| Formula | Space group | Theory | Result |
|---|---|---|---|
| scheelite-type strontium molybdate(VI) | I41/a | r²SCAN | volume of the conventional unit cell (Z = 4) 350.9 Å³ |
| Tl2CeP2S7 | P21/c | PBEsol | volume of the conventional unit cell 1186 Å³; number of formula units Z 4 |